Computed values

Q: What does r2SCAN with HSE06's shift give for glassy Sn5Ge38Se57 (at.%) (remark: a learned potential made the glass)?
A: The refractive index at a wavelength of 1550 nm is 3.039.